According to r²SCAN+rVV10, La2SiN2S2 (space group P2_1/c) has a density of 4.46 g/cm³, an energy above competing phases of 150 meV/atom and a cohesive energy of 6.06 eV/atom. At the r²SCAN+rVV10 level, Mn3Sb4(N2H4)2(OH)2S8 (space group P-1) shows a rms displacement along one axis at 0 K (Mn) of 0.053 Å, a rms displacement along one axis at 0 K (Sb) of 0.043 Å, a rms displacement along one axis at 0 K (O) of 0.063 Å, a rms displacement along one axis at 0 K (N) of 0.068 Å, a rms displacement along one axis at 0 K (H) of 0.143 Å and a rms displacement along one axis at 0 K (S) of 0.057 Å. At the r²SCAN+rVV10 level, NiC (space group P-3m1) shows a density of 5.82 g/cm³, an energy above competing phases of 174 meV/atom, a cohesive energy of 6.14 eV/atom and a states at Fermi level of 0.54 per eV per atom. At the HSE06+SOC level, electrons in Ba3SrSi2 (space group Pmc21) shows a Seebeck coefficient at 300 K (doping 1e+18 per cm³) of -418 μV/K, a Seebeck coefficient at 300 K (doping 1e+19 per cm³) of -226 μV/K, a Seebeck coefficient at 300 K (doping 1e+20 per cm³) of -77 μV/K and a Seebeck coefficient at 300 K (doping 1e+21 per cm³) of -35 μV/K. At the r2SCAN meta-GGA level, AgFe4MnSe8 (space group F-43m) (remark: not the ground state) shows a density of 5.753 g/cm³, a mean distance to the nearest neighbour of 2.486 Å, a lattice constant a of 10.55 Å and a mean distance from the Fe site to its 6 nearest neighbours of 2.518 Å. At the r²SCAN+rVV10 level, LiBrO4·3H2O (space group P6_3mc) (remark: without LO-TO splitting) shows a highest zone-center phonon of 3682 cm⁻¹. According to r2SCAN meta-GGA, the (101) surface of CuSnIrS4 (space group Imma) (ending in half a plane of Sn over Cu) has a work function of 5.02 eV. At the r2SCAN meta-GGA level, Mn2Ir3Ge (space group P-3m1) (external pressure of 6 GPa) shows an elastic Debye temperature of 374.0 K. At the r2SCAN meta-GGA level, LaCoGa2 (space group Cmmm) shows a mean spins with what they induce (Co) of 1.16 μB. According to r²SCAN+rVV10, C8H12Br2N5ORe (space group P-1) has an electron density of states mass of 8.7 m_e, an effective density of conduction states at 300 K of 6.4e+20 per cm³, a distance to the next conduction band of 0.02 eV, a hole mass of 17 m_e, a hole density of states mass of 9.2 m_e and an effective density of valence states at 300 K of 7e+20 per cm³. At the Meep, on r²SCAN+rVV10 level, MgBi2 (space group C2/m) shows a wire-grid extinction ratio at 248 nm of 20.7 dB and a wire-grid transmittance at 248 nm of 50 %. According to HSE06+SOC, holes in farringtonite Mg3(PO4)2 (space group P21/c) (remark: The holes are so heavy that they may hop rather than move in bands, which the calculation assumes) has a Seebeck coefficient at 300 K (doping 1e+18 per cm³) of 777 μV/K, a Seebeck coefficient at 300 K (doping 1e+19 per cm³) of 578 μV/K, a Seebeck coefficient at 300 K (doping 1e+20 per cm³) of 380 μV/K and a Seebeck coefficient at 300 K (doping 1e+21 per cm³) of 185 μV/K.